Q: What does r2SCAN+rVV10 give for cubic rubidium hexachlorostannate (100) on a cubic cadmium oxide (100) substrate?
A: The work per unit area to separate the interface into two free surfaces is 0.24 J/m², the shortest distance across the interface is 2.91 Å and the interface dipole potential step ΔV is -0.35 eV.